Simulation summary

formula & symmetry & method & remark & result \\
\hline
CdSnO$_3$ (cadmium metastannate) & R-3c & r2SCAN+rVV10 & - & unit cell volume (hexagonal axes) 365.8 Å³; number of atoms in the cell 30 \\
Ca1 Cu1 S3 Y1 & C2/m & r2SCAN & - & unit cell volume (Z = 4) 503.5 Å³ \\
LuTaO$_4$ (lutetium tantalate) & I-4m2 & WC & - & unit-cell volume (12 atoms) 170.5 Å³ \\
Li1 N2 Pa1 & I4$_1$/amd & r2SCAN & - & unit cell volume 222.9 Å³; number of formula units Z 4 \\
Sc$_2$C (discandium carbide) & P-3m1 & rev-vdW-DF2 & - & volume of the unit cell 53.07 Å³; number of atoms in the cell 3 \\
B2NP & P-6m2 & PBE+D3(BJ) & - & volume of the conventional unit cell 48.08 Å³; number of atoms in the cell 4; volume per atom 12.02 Å³ \\
3C-germanium carbide & - & rSCAN & - & cell volume V (8 atoms) 95.45 Å³; volume per atom 11.93 Å³ \\
1T-hafnium ditelluride & - & rev-vdW-DF2 & - & cell volume 89.42 Å³; number of atoms in the cell 3; volume per atom 29.81 Å³ \\
wurtzite beryllium sulfide & - & PET-OMAD-S (machine-learned potential) & - & unit-cell volume 56.80 Å³; number of formula units Z 2; volume per atom 14.20 Å³ \\
Bi1 Sb2 Se1 Y4 & P2/m & r2SCAN+rVV10 & - & cell volume 228.3 Å³; number of atoms in the cell 8 \\
Ac1 H1 Li1 Sb1 & P3m1 & PBEsol & - & volume of the conventional unit cell (4 atoms) 81.02 Å³ \\
C32H20Cl4F6N4NiS2 & P-1 & r2SCAN+rVV10 & - & cell volume V (69 atoms) 817.0 Å³ \\
Ga2SbP & Pmc21 & HSE06 & - & conventional cell volume 194.7 Å³; number of formula units Z 2 \\
Zn2Mo3O8 & P213 & r2SCAN & - & unit-cell volume 602.2 Å³; number of formula units Z 4; volume per atom 11.58 Å³ \\
CsCl-type LiHg & - & PBE+D3 & - & unit cell volume 35.33 Å³; number of atoms in the cell 2 \\
Al1 Au1 Ti1 & P6$_3$/mmc & TPSS & - & unit cell volume 97.20 Å³; number of formula units Z 2; volume per atom 16.20 Å³ \\
rock salt thorium monocarbide & - & r2SCAN+SOC & - & unit-cell volume (Z = 4) 153.2 Å³; volume per atom 19.15 Å³ \\
Hg3AsS4Cl & P63mc & revPBE & it relaxed far from the starting structure & unit cell volume 679.9 Å³; number of atoms in the cell 18 \\
Ti2MoSi6 & C222 & LDA & - & unit cell volume (Z = 2) 239.6 Å³; volume per atom 13.31 Å³ \\
Ir10 Ta1 W1 & C2/m & HSE06 & - & cell volume 344.5 Å³; number of formula units Z 2 \\
Mn2 O14 Sb3 Y3 & R-3m & r2SCAN+U & - & cell volume (hexagonal axes, Z = 3) 818.4 Å³ \\
Cl8 Cs2 Hg2 Pd1 & C2/m & SevenNet-l3i5 (machine-learned potential) & - & unit-cell volume (26 atoms) 876.0 Å³; volume per atom 33.69 Å³ \\
B1 Ga1 P2 & R3m & PBE+D3 & - & unit-cell volume (hexagonal axes, 12 atoms) 190.8 Å³ \\
B2 Fe3 & P4/mbm & PBEsol & - & volume of the unit cell (Z = 2) 83.58 Å³ \\
K$_2$Se (potassium selenide) & Pnma & r2SCAN & - & volume of the conventional unit cell 409.0 Å³; number of atoms in the cell 12 \\
Al2 B1 N4 Sc1 & R3m & PET-MAD-S 1.6 (machine-learned potential) & - & unit cell volume (hexagonal axes, 24 atoms) 246.9 Å³ \\
Al4GeO8 & C2/m & rigid-ion Morse (force field) & - & unit-cell volume (26 atoms) 248.9 Å³ \\
As4 B1 Ga2 In1 & P-4m2 & PBEsol & - & unit cell volume 171.5 Å³; number of formula units Z 1; volume per atom 21.44 Å³ \\
Al2 As3 Ga2 Sb1 & Amm2 & PET-MAD-S 1.6 (machine-learned potential) & - & volume of the conventional unit cell 390.6 Å³; number of formula units Z 2; volume per atom 24.41 Å³ \\
Zn2GeSiAs4 & P1 & r2SCAN & - & unit-cell volume 354.5 Å³; number of formula units Z 2 \\
Ge1 Si1 & P1 & Tersoff (force field) & - & volume of the conventional unit cell 156.0 Å³; number of atoms in the cell 8 \\
CoVCl6 & R-3 & r2SCAN+U+rVV10 & - & unit cell volume (hexagonal axes, 24 atoms) 496.8 Å³ \\